DFT results

crystal  symmetry  functional  result
tetragonal TaNb2In  P4/mmm, #123  DFT-r2SCAN  Nb–In nearest-neighbor distance 2.90 Å; Ta–Nb nearest-neighbor distance 2.90 Å
tetragonal CsK2NbO4  I-42m, #121  DFT-r2SCAN  Nb–O nearest-neighbor distance 1.86 Å; K–O nearest-neighbor distance 2.62 Å; Cs–O nearest-neighbor distance 3.26 Å
Fe2CrGe  F-43m  DFT-r2SCAN  Fe–Cr nearest-neighbor distance 2.53 Å; NN Fe–Fe separation 2.53 Å; Fe–Ge nearest-neighbor distance 2.53 Å
orthorhombic K4BaP2S8  Ibam, #72  r2SCAN+rVV10  P–S nearest-neighbor distance 2.03 Å; K–S nearest-neighbor distance 3.18 Å; Ba–S nearest-neighbor distance 3.19 Å
orthorhombic C2H2Cl4  P2_12_12_1, #19  r2SCAN+rVV10  C–H nearest-neighbor distance 1.09 Å; C–Cl nearest-neighbor distance 1.77 Å
Ti3O4  Fmm2  r2SCAN+U  Ti–O nearest-neighbor distance 2.06 Å
monoclinic Fe6Rh5Pt  P2/m, #10  DFT-r2SCAN  Fe–Rh nearest-neighbor distance 2.58 Å; Fe–Pt nearest-neighbor distance 2.61 Å
orthorhombic CuMgRhO4  Imma, #74  r2SCAN+U  Cu–O nearest-neighbor distance 1.96 Å; Mg–O nearest-neighbor distance 1.97 Å; Rh–O nearest-neighbor distance 1.99 Å
C8H18Cl4N2O4Pt  P21/c  r2SCAN+rVV10  H–O nearest-neighbor distance 0.99 Å; N–H nearest-neighbor distance 1.03 Å; H–C nearest-neighbor distance 1.09 Å; C–O nearest-neighbor distance 1.22 Å; H–Cl nearest-neighbor distance 2.08 Å; Pt–Cl nearest-neighbor distance 2.30 Å
tetragonal Ti2FeNiBi2  I-42d, #122  DFT-r2SCAN  Ti–Fe nearest-neighbor distance 2.58 Å; Ni–Bi nearest-neighbor distance 2.60 Å
Pb2ZrTiO6  I4mm  DFT-r2SCAN  Ti–O nearest-neighbor distance 1.81 Å; Zr–O nearest-neighbor distance 1.93 Å; Pb–O nearest-neighbor distance 2.53 Å
trigonal HfZr3Sn2N2  P3m1, #156  DFT-r2SCAN  Hf–N nearest-neighbor distance 2.23 Å; Zr–N nearest-neighbor distance 2.28 Å; Hf–Sn nearest-neighbor distance 3.04 Å; Zr–Sn nearest-neighbor distance 3.06 Å